Computed values

compound & space group & case & functional & softest optical mode frequency at q = 0 (negative if unstable) [cm⁻¹] \\
\hline
PbSn4S5 & R-3m, no. 166 & - & DFT (PBEsol) & 32.72 \\
Pd2Cl5F3 & Cm, no. 8 & -1.2% biaxial strain in the (001) plane & DFT (PBEsol) & 54.40 \\